Calculated properties

| Formula | Space group | Functional | Volume [Å³/atom] |
|---|---|---|---|
| Pd<sub>2</sub>Co<sub>8</sub>Ni | C2/m, monoclinic | PET-OMat-S (machine-learned potential) | 11.8 |